Calculated properties

GGA-PBEsol run on Bi1 Ca2 O6 Ta1 (P4/mmm, tetragonal) finished: volume of the unit cell = 148.6 Å³, number of atoms in the cell = 10, volume per atom = 14.86 Å³
rSCAN run on fcc ruthenium metal finished: volume of the unit cell (4 atoms) = 54.31 Å³, volume per atom = 13.58 Å³
r²SCAN run on Ba2 Pd1 (Pnma, orthorhombic) finished: volume of the unit cell = 455.5 Å³, number of formula units Z = 4, volume per atom = 37.96 Å³
GGA-PBEsol run on Al2 Ga4 N3 Sb3 (Pm, monoclinic) finished: volume of the unit cell = 224.9 Å³, number of formula units Z = 1
r²SCAN run on Ga2 Os1 Ta1 (Cmcm, orthorhombic) finished: volume of the unit cell (Z = 4) = 249.4 Å³
HSE run on Al1 Ga1 Hf2 Sb4 Zr10 (Imm2, orthorhombic) finished: volume of the unit cell = 785.2 Å³, number of atoms in the cell = 36
SCAN+rVV10 run on As1 Bi1 K6 (P-6m2, hexagonal) finished: volume of the unit cell = 322.7 Å³, number of atoms in the cell = 8
r²SCAN run on Hf3 Hg2 N5 Pb1 Sc3 (P3m1, trigonal) finished: volume of the unit cell = 212.0 Å³, number of atoms in the cell = 14
r²SCAN run on Mn1 Ru5 (Cm, monoclinic) finished: volume of the unit cell (12 atoms) = 161.5 Å³
GGA-PBEsol run on Li1 Sb1 Se2 (Cm, monoclinic) finished: volume of the unit cell = 184.4 Å³, number of formula units Z = 2, volume per atom = 23.05 Å³
r2SCAN+rVV10 run on Ag2 Cu1 Sb1 Se4 (I-4, tetragonal) finished: volume of the unit cell = 405.6 Å³, number of atoms in the cell = 16, volume per atom = 25.35 Å³
GGA-PBE run on L12 Ni3Pt (Pm-3m) finished: volume of the unit cell (4 atoms) = 49.08 Å³, volume per atom = 12.27 Å³
r²SCAN run on Ag4 Ba1 Zn2 (I4/mmm, tetragonal) finished: volume of the unit cell (14 atoms) = 284.1 Å³
DFT-LDA run on Al1 Ga2 In2 Sb5 (R3m, rhombohedral) finished: volume of the unit cell (hexagonal axes) = 909.9 Å³, number of formula units Z = 3
r²SCAN run on Co1 Fe1 Mg2 Si2 (Pmc21, orthorhombic) finished: volume of the unit cell = 170.9 Å³, number of formula units Z = 2
GGA-PBEsol run on Gd6 O12 Te1 (R-3, rhombohedral) finished: volume of the unit cell (hexagonal axes) = 794.5 Å³, number of atoms in the cell = 57
r²SCAN run on Ca1 Nb1 O3 (R3c, rhombohedral) finished: volume of the unit cell (hexagonal axes, Z = 6) = 372.3 Å³
r²SCAN run on AuIn3O6 (P-1) finished: volume of the unit cell (10 atoms) = 123.7 Å³, volume per atom = 12.37 Å³
r2SCAN+rVV10 run on B1 C1 P1 Si1 (Pmn21, orthorhombic) finished: volume of the unit cell (Z = 4) = 175.2 Å³
r²SCAN run on KLaO2 (Fd-3m) finished: volume of the unit cell = 1178 Å³, number of formula units Z = 16, volume per atom = 18.40 Å³
r2SCAN+D3(BJ) run on InTeI (P-1) finished: volume of the unit cell = 236.1 Å³, number of atoms in the cell = 6
r2SCAN+U+rVV10 run on Cs1 I6 Sr1 V1 (C2, monoclinic) finished: volume of the unit cell = 871.7 Å³, number of formula units Z = 2
MACE-MPA-0+D3(BJ) (machine-learned potential) run on Ba1 Hf1 O6 Sr1 Ti1 (F-43m, cubic) finished: volume of the unit cell (40 atoms) = 533.9 Å³, volume per atom = 13.35 Å³
r2SCAN+SOC run on Cu4 In1 Lu1 (F-43m, cubic) finished: volume of the unit cell (Z = 4) = 358.2 Å³, volume per atom = 14.93 Å³